formula  symmetry  system  theory  remark  result
Ba2Bi2O7  Imma, #74  electrons as charge carriers  r2SCAN+SOC  The undoped crystal's own electrons and holes change the coefficient by 10 μV/K or more up to 10¹⁸ per cm³ at 600 K and up to 10¹⁹ at 900 K, and the second set's often at heavier doping and lower temperature too. Those values hang on the gap, and on giving electrons and holes the same relaxation time. r2SCAN usually makes a gap too narrow. HSE06 gives these bands a gap of 1.47 eV  thermoelectric power (TEP) at 900 K with doping of 1e+18 per cubic centimetre -304 μV/K; thermoelectric power (TEP) at 900 K with doping of 1e+19 per cubic centimetre -289 μV/K; thermoelectric power (TEP) at 900 K with doping of 1e+20 per cubic centimetre -134 μV/K
defect chalcopyrite cadmium thioaluminate  -  electrons as charge carriers  r2SCAN+SOC  -  thermoelectric power (TEP) at 900 K with doping of 1e+18 per cubic centimetre -484 μV/K; thermoelectric power (TEP) at 900 K with doping of 1e+19 per cubic centimetre -289 μV/K; thermoelectric power (TEP) at 900 K with doping of 1e+20 per cubic centimetre -123 μV/K
SrZrV2O8  C2/m  holes  HSE06+SOC  -  thermoelectric power (TEP) at 900 K with doping of 1e+18 per cubic centimetre 780 μV/K; thermoelectric power (TEP) at 900 K with doping of 1e+19 per cubic centimetre 581 μV/K; thermoelectric power (TEP) at 900 K with doping of 1e+20 per cubic centimetre 384 μV/K; thermoelectric power (TEP) at 900 K with doping of 1e+21 per cubic centimetre 194 μV/K
Na3As-type lithium phosphide  -  mobile holes (h⁺)  HSE06+SOC  -  thermoelectric power (TEP) at 900 K with doping of 1e+18 per cubic centimetre 700 μV/K; thermoelectric power (TEP) at 900 K with doping of 1e+19 per cubic centimetre 506 μV/K; thermoelectric power (TEP) at 900 K with doping of 1e+20 per cubic centimetre 309 μV/K; thermoelectric power (TEP) at 900 K with doping of 1e+21 per cubic centimetre 130 μV/K
ramsdellite titania  -  mobile holes (h⁺)  HSE06+SOC  -  thermoelectric power (TEP) at 900 K with doping of 1e+18 per cubic centimetre 782 μV/K; thermoelectric power (TEP) at 900 K with doping of 1e+19 per cubic centimetre 584 μV/K; thermoelectric power (TEP) at 900 K with doping of 1e+20 per cubic centimetre 387 μV/K; thermoelectric power (TEP) at 900 K with doping of 1e+21 per cubic centimetre 201 μV/K
NiAs-type magnesium selenide  -  electrons as charge carriers  HSE06+SOC  -  thermoelectric power (TEP) at 900 K with doping of 1e+18 per cubic centimetre -610 μV/K; thermoelectric power (TEP) at 900 K with doping of 1e+19 per cubic centimetre -414 μV/K; thermoelectric power (TEP) at 900 K with doping of 1e+20 per cubic centimetre -232 μV/K; thermoelectric power (TEP) at 900 K with doping of 1e+21 per cubic centimetre -110 μV/K
Sr5CaAl2O8F2  Fmm2, #42  mobile holes (h⁺)  HSE06+SOC  -  thermoelectric power (TEP) at 900 K with doping of 1e+18 per cubic centimetre 783 μV/K; thermoelectric power (TEP) at 900 K with doping of 1e+19 per cubic centimetre 584 μV/K; thermoelectric power (TEP) at 900 K with doping of 1e+20 per cubic centimetre 386 μV/K; thermoelectric power (TEP) at 900 K with doping of 1e+21 per cubic centimetre 190 μV/K
SrC2O2N2  R3c  holes  r2SCAN+SOC  -  thermoelectric power (TEP) at 900 K with doping of 1e+18 per cubic centimetre 815 μV/K; thermoelectric power (TEP) at 900 K with doping of 1e+19 per cubic centimetre 617 μV/K; thermoelectric power (TEP) at 900 K with doping of 1e+20 per cubic centimetre 418 μV/K; thermoelectric power (TEP) at 900 K with doping of 1e+21 per cubic centimetre 217 μV/K
TeO2  P-1  holes  HSE06+SOC  -  thermoelectric power (TEP) at 900 K with doping of 1e+18 per cubic centimetre 777 μV/K; thermoelectric power (TEP) at 900 K with doping of 1e+19 per cubic centimetre 579 μV/K; thermoelectric power (TEP) at 900 K with doping of 1e+20 per cubic centimetre 380 μV/K; thermoelectric power (TEP) at 900 K with doping of 1e+21 per cubic centimetre 177 μV/K
CaSi2B2O8  P-1  holes  HSE06+SOC  -  thermoelectric power (TEP) at 900 K with doping of 1e+18 per cubic centimetre 752 μV/K; thermoelectric power (TEP) at 900 K with doping of 1e+19 per cubic centimetre 553 μV/K; thermoelectric power (TEP) at 900 K with doping of 1e+20 per cubic centimetre 355 μV/K; thermoelectric power (TEP) at 900 K with doping of 1e+21 per cubic centimetre 160 μV/K
Ba3Al4O9  P-1, #2  electrons as charge carriers  r2SCAN+SOC  -  thermoelectric power (TEP) at 900 K with doping of 1e+18 per cubic centimetre -536 μV/K; thermoelectric power (TEP) at 900 K with doping of 1e+19 per cubic centimetre -340 μV/K; thermoelectric power (TEP) at 900 K with doping of 1e+20 per cubic centimetre -157 μV/K
Sc6WO12  R-3, #148  mobile holes (h⁺)  HSE06+SOC  -  thermoelectric power (TEP) at 900 K with doping of 1e+18 per cubic centimetre 823 μV/K; thermoelectric power (TEP) at 900 K with doping of 1e+19 per cubic centimetre 625 μV/K; thermoelectric power (TEP) at 900 K with doping of 1e+20 per cubic centimetre 427 μV/K; thermoelectric power (TEP) at 900 K with doping of 1e+21 per cubic centimetre 235 μV/K
chalcopyrite-type LiPN2  -  mobile holes (h⁺)  HSE06+SOC  -  thermoelectric power (TEP) at 900 K with doping of 1e+18 per cubic centimetre 816 μV/K; thermoelectric power (TEP) at 900 K with doping of 1e+19 per cubic centimetre 618 μV/K; thermoelectric power (TEP) at 900 K with doping of 1e+20 per cubic centimetre 421 μV/K; thermoelectric power (TEP) at 900 K with doping of 1e+21 per cubic centimetre 232 μV/K
ZnPtTeO6  P-31c, #163  mobile holes (h⁺)  r2SCAN+SOC  -  thermoelectric power (TEP) at 900 K with doping of 1e+18 per cubic centimetre 847 μV/K; thermoelectric power (TEP) at 900 K with doping of 1e+19 per cubic centimetre 648 μV/K; thermoelectric power (TEP) at 900 K with doping of 1e+20 per cubic centimetre 450 μV/K; thermoelectric power (TEP) at 900 K with doping of 1e+21 per cubic centimetre 249 μV/K
rubidium diuranate  P21/c, #14  mobile holes (h⁺)  r2SCAN+SOC  -  thermoelectric power (TEP) at 900 K with doping of 1e+18 per cubic centimetre 756 μV/K; thermoelectric power (TEP) at 900 K with doping of 1e+19 per cubic centimetre 561 μV/K; thermoelectric power (TEP) at 900 K with doping of 1e+20 per cubic centimetre 363 μV/K; thermoelectric power (TEP) at 900 K with doping of 1e+21 per cubic centimetre 167 μV/K
LaAuGe  P63mc, #186  electrons as charge carriers  r2SCAN+SOC  The undoped crystal's own electrons and holes change the coefficient by 10 μV/K or more up to 10²¹ per cm³ at 300 K, up to 10²¹ at 600 K and up to 10²¹ at 900 K, and the second set's often at heavier doping and lower temperature too. Those values hang on the overlap, and on giving electrons and holes the same relaxation time. r2SCAN can close a real gap  thermoelectric power (TEP) at 900 K with doping of 1e+18 per cubic centimetre -7 μV/K; thermoelectric power (TEP) at 900 K with doping of 1e+20 per cubic centimetre -11 μV/K; thermoelectric power (TEP) at 900 K with doping of 1e+21 per cubic centimetre -34 μV/K
LaYCrN4  P21/m, #11  electrons as charge carriers  HSE06+SOC  -  thermoelectric power (TEP) at 900 K with doping of 1e+18 per cubic centimetre -716 μV/K; thermoelectric power (TEP) at 900 K with doping of 1e+19 per cubic centimetre -517 μV/K; thermoelectric power (TEP) at 900 K with doping of 1e+20 per cubic centimetre -319 μV/K; thermoelectric power (TEP) at 900 K with doping of 1e+21 per cubic centimetre -126 μV/K
CaBi2F12  P-1, #2  mobile holes (h⁺)  r2SCAN+SOC  The holes are so heavy that they may hop rather than move in bands, which the calculation assumes  thermoelectric power (TEP) at 900 K with doping of 1e+18 per cubic centimetre 948 μV/K; thermoelectric power (TEP) at 900 K with doping of 1e+19 per cubic centimetre 750 μV/K; thermoelectric power (TEP) at 900 K with doping of 1e+20 per cubic centimetre 552 μV/K; thermoelectric power (TEP) at 900 K with doping of 1e+21 per cubic centimetre 353 μV/K
Ba3SiO5  I4/mcm  holes  r2SCAN+SOC  -  thermoelectric power (TEP) at 900 K with doping of 1e+18 per cubic centimetre 828 μV/K; thermoelectric power (TEP) at 900 K with doping of 1e+19 per cubic centimetre 630 μV/K; thermoelectric power (TEP) at 900 K with doping of 1e+20 per cubic centimetre 431 μV/K; thermoelectric power (TEP) at 900 K with doping of 1e+21 per cubic centimetre 232 μV/K
CaCuScSeS2  Cmcm, #63  electrons as charge carriers  HSE06+SOC  -  thermoelectric power (TEP) at 900 K with doping of 1e+18 per cubic centimetre -641 μV/K; thermoelectric power (TEP) at 900 K with doping of 1e+19 per cubic centimetre -443 μV/K; thermoelectric power (TEP) at 900 K with doping of 1e+20 per cubic centimetre -252 μV/K; thermoelectric power (TEP) at 900 K with doping of 1e+21 per cubic centimetre -98 μV/K
Sb4Se3  R-3m, #166  electrons as charge carriers  r2SCAN+SOC  The undoped crystal's own electrons and holes change the coefficient by 10 μV/K or more up to 10¹⁹ per cm³ at 300 K, up to 10²⁰ at 600 K and up to 10²⁰ at 900 K, and the second set's often at heavier doping and lower temperature too. Those values, of which some even have their sign reversed, hang on the gap, and on giving electrons and holes the same relaxation time. r2SCAN usually makes a gap too narrow. HSE06 gives these bands a gap of 0.04 eV  thermoelectric power (TEP) at 900 K with doping of 1e+19 per cubic centimetre -15 μV/K; thermoelectric power (TEP) at 900 K with doping of 1e+20 per cubic centimetre -114 μV/K; thermoelectric power (TEP) at 900 K with doping of 1e+21 per cubic centimetre -85 μV/K
SrNb2O4  Pbcm  electrons  HSE06+SOC  -  thermoelectric power (TEP) at 900 K with doping of 1e+18 per cubic centimetre -728 μV/K; thermoelectric power (TEP) at 900 K with doping of 1e+19 per cubic centimetre -530 μV/K; thermoelectric power (TEP) at 900 K with doping of 1e+20 per cubic centimetre -331 μV/K; thermoelectric power (TEP) at 900 K with doping of 1e+21 per cubic centimetre -136 μV/K
La6ZnGe2S14  P3, #143  electrons as charge carriers  r2SCAN+SOC  -  thermoelectric power (TEP) at 900 K with doping of 1e+18 per cubic centimetre -696 μV/K; thermoelectric power (TEP) at 900 K with doping of 1e+19 per cubic centimetre -498 μV/K; thermoelectric power (TEP) at 900 K with doping of 1e+20 per cubic centimetre -301 μV/K; thermoelectric power (TEP) at 900 K with doping of 1e+21 per cubic centimetre -114 μV/K
BiTeO4  Cc, #9  electrons as charge carriers  HSE06+SOC  -  thermoelectric power (TEP) at 900 K with doping of 1e+18 per cubic centimetre -719 μV/K; thermoelectric power (TEP) at 900 K with doping of 1e+19 per cubic centimetre -521 μV/K; thermoelectric power (TEP) at 900 K with doping of 1e+20 per cubic centimetre -326 μV/K; thermoelectric power (TEP) at 900 K with doping of 1e+21 per cubic centimetre -140 μV/K
germanium(IV) sulfide  P42/nmc, #137  electrons as charge carriers  r2SCAN+SOC  -  thermoelectric power (TEP) at 900 K with doping of 1e+18 per cubic centimetre -538 μV/K; thermoelectric power (TEP) at 900 K with doping of 1e+19 per cubic centimetre -349 μV/K; thermoelectric power (TEP) at 900 K with doping of 1e+20 per cubic centimetre -217 μV/K; thermoelectric power (TEP) at 900 K with doping of 1e+21 per cubic centimetre -130 μV/K
germanium difluoride  Pnma, #62  mobile holes (h⁺)  r2SCAN+SOC  -  thermoelectric power (TEP) at 900 K with doping of 1e+18 per cubic centimetre 875 μV/K; thermoelectric power (TEP) at 900 K with doping of 1e+19 per cubic centimetre 676 μV/K; thermoelectric power (TEP) at 900 K with doping of 1e+20 per cubic centimetre 478 μV/K; thermoelectric power (TEP) at 900 K with doping of 1e+21 per cubic centimetre 279 μV/K
ordered Mg0.125Zn0.875O  P3m1, #156  mobile holes (h⁺)  r2SCAN+SOC  -  thermoelectric power (TEP) at 900 K with doping of 1e+18 per cubic centimetre 804 μV/K; thermoelectric power (TEP) at 900 K with doping of 1e+19 per cubic centimetre 607 μV/K; thermoelectric power (TEP) at 900 K with doping of 1e+20 per cubic centimetre 409 μV/K; thermoelectric power (TEP) at 900 K with doping of 1e+21 per cubic centimetre 219 μV/K
Mg3HfTi2N6  C2/m, #12  electrons as charge carriers  r2SCAN+SOC  The undoped crystal's own electrons and holes change the coefficient by 10 μV/K or more up to 10¹⁸ per cm³ at 900 K, and the second set's often at heavier doping and lower temperature too. Those values hang on the gap, and on giving electrons and holes the same relaxation time. r2SCAN usually makes a gap too narrow. HSE06 gives these bands a gap of 1.49 eV  thermoelectric power (TEP) at 900 K with doping of 1e+18 per cubic centimetre -393 μV/K; thermoelectric power (TEP) at 900 K with doping of 1e+19 per cubic centimetre -464 μV/K; thermoelectric power (TEP) at 900 K with doping of 1e+20 per cubic centimetre -276 μV/K; thermoelectric power (TEP) at 900 K with doping of 1e+21 per cubic centimetre -108 μV/K
Sm3GaC  Pm-3m, #221  mobile holes (h⁺)  r2SCAN+SOC  The undoped crystal's own electrons and holes change the coefficient by 10 μV/K or more up to 10²⁰ per cm³ at 300 K, up to 10²¹ at 600 K and up to 10²¹ at 900 K, and the second set's often at heavier doping and lower temperature too. Those values hang on the overlap, and on giving electrons and holes the same relaxation time. r2SCAN can close a real gap  thermoelectric power (TEP) at 900 K with doping of 1e+18 per cubic centimetre 26 μV/K; thermoelectric power (TEP) at 900 K with doping of 1e+19 per cubic centimetre 27 μV/K; thermoelectric power (TEP) at 900 K with doping of 1e+20 per cubic centimetre 33 μV/K; thermoelectric power (TEP) at 900 K with doping of 1e+21 per cubic centimetre 77 μV/K
CuAsO3  R-3, #148  electrons as charge carriers  r2SCAN+SOC  The undoped crystal's own electrons and holes change the coefficient by 10 μV/K or more up to 10²⁰ per cm³ at 300 K, up to 10²⁰ at 600 K and up to 10²⁰ at 900 K, and the second set's often at heavier doping and lower temperature too. Those values hang on the overlap, and on giving electrons and holes the same relaxation time. r2SCAN can close a real gap. HSE06 gives these bands a gap of 0.80 eV  thermoelectric power (TEP) at 900 K with doping of 1e+18 per cubic centimetre -66 μV/K; thermoelectric power (TEP) at 900 K with doping of 1e+19 per cubic centimetre -66 μV/K; thermoelectric power (TEP) at 900 K with doping of 1e+20 per cubic centimetre -64 μV/K
ordered MgTe0.25Se0.75  R3m, #160  electrons as charge carriers  HSE06+SOC  -  thermoelectric power (TEP) at 900 K with doping of 1e+18 per cubic centimetre -438 μV/K; thermoelectric power (TEP) at 900 K with doping of 1e+19 per cubic centimetre -246 μV/K; thermoelectric power (TEP) at 900 K with doping of 1e+20 per cubic centimetre -94 μV/K
Er3AlC  Pm-3m  holes  r2SCAN+SOC  The undoped crystal's own electrons and holes change the coefficient by 10 μV/K or more up to 10²⁰ per cm³ at 300 K, up to 10²¹ at 600 K and up to 10²¹ at 900 K, and the second set's often at heavier doping and lower temperature too. Those values, of which some even have their sign reversed, hang on the overlap, and on giving electrons and holes the same relaxation time. r2SCAN can close a real gap. In the DFT code and without spin-orbit coupling, HSE06 gives these bands no gap  thermoelectric power (TEP) at 900 K with doping of 1e+18 per cubic centimetre -28 μV/K; thermoelectric power (TEP) at 900 K with doping of 1e+19 per cubic centimetre -27 μV/K; thermoelectric power (TEP) at 900 K with doping of 1e+20 per cubic centimetre -15 μV/K; thermoelectric power (TEP) at 900 K with doping of 1e+21 per cubic centimetre 77 μV/K